DFT results

Within r2SCAN, Rh2Zn11 (I-43m) is found to have a ΔSC of 0.039 meV, a λL of 51 nm, a ξ of 2500 nm, an electronic specific heat coefficient γ including electron-phonon enhancement of 12 mJ/(K² mol of formula units), a N_↑(EF) + N_↓(EF) of 0.27 per eV per atom and a ħω_p of 4.6 eV.
Nb4GaSnC2 (P-6m2) was studied in r2SCAN, where its ΔSC equals 0.56 meV, its relative variation of the superconducting energy gap Δ equals 54 %, its λL equals 52 nm, its ξ equals 130 nm, its electronic specific heat coefficient γ including electron-phonon enhancement equals 14 mJ/(K² mol of formula units) and its N_↑(EF) + N_↓(EF) equals 0.46 per eV per atom.
Within r2SCAN, Ti8ON4 (P-4m2) is found to have a ΔSC of 0.91 meV, a relative variation of the superconducting energy gap Δ of 51 %, a λL of 88 nm, a ξ of 34 nm, an electronic specific heat coefficient γ including electron-phonon enhancement of 31 mJ/(K² mol of formula units) and a N_↑(EF) + N_↓(EF) of 0.60 per eV per atom.